Calculated properties

Within r²SCAN+rVV10, amorphous Si45N30C25 at 2.381 g/cm³ (remark: a learned potential made the glass) is found to have a Young's modulus of 190.081 GPa, a mean bond length of 1.844 Å, a formation energy of -0.309 eV/atom and a pressure of -9.795 GPa.